Calculated properties

DFT-r2SCAN run on TiTaCN in P63mc finished: cell volume V = 82.40 Å³, number of formula units Z = 2, volume per atom = 10.30 Å³
DFT-r2SCAN run on BiScCl6 in P-31c finished: cell volume V (16 atoms) = 490.2 Å³
r2SCAN+rVV10 run on CsRbTiSe2S in C2/m finished: unit cell volume (24 atoms) = 827.3 Å³, volume per atom = 34.47 Å³
DFT-PBEsol run on CdSiN2 in R3m finished: volume of the unit cell (hexagonal axes, 12 atoms) = 145.2 Å³, volume per atom = 12.10 Å³
GFN1-xTB (tight binding) run on ordered AlAs0.8Sb0.2 in Imm2 finished: unit cell volume (20 atoms) = 446.8 Å³
DFT-r2SCAN run on Ta2CoNi3 in R-3m finished: unit-cell volume (hexagonal axes) = 225.6 Å³, number of atoms in the cell = 18
DFT-r2SCAN run on WMo in Cm finished: unit cell volume = 189.4 Å³, number of formula units Z = 6
r2SCAN+SOC run on Y4BSe2S in Cmmm finished: unit cell volume (Z = 2) = 359.7 Å³, volume per atom = 22.48 Å³
Tersoff (force field) run on ordered Ge0.1Si0.9 in R3m finished: cell volume (hexagonal axes) = 608.2 Å³, number of atoms in the cell = 30
DFT-r2SCAN run on CuNiPtS3 in P-4m2 finished: unit-cell volume = 206.0 Å³, number of formula units Z = 2
revPBE run on RbAg3O2 in P-3m1 finished: unit cell volume (6 atoms) = 168.8 Å³
DFT (LDA) run on NaMg2Si4As7 in P21 finished: cell volume = 639.0 Å³, number of atoms in the cell = 28
r2SCAN+D4 run on bismuth sulfoiodide in P3m1 finished: cell volume = 99.48 Å³, number of atoms in the cell = 3, volume per atom = 33.16 Å³
rVV10 run on Sn2TiSe6 in C2/m finished: volume of the unit cell = 470.3 Å³, number of formula units Z = 2
DFT-PBEsol run on NbV3O8 in Cmmm finished: unit cell volume = 244.1 Å³, number of formula units Z = 2
r2SCAN+rVV10 run on Ba5CuAs3 in P63/mcm finished: volume of the unit cell = 606.6 Å³, number of atoms in the cell = 18, volume per atom = 33.70 Å³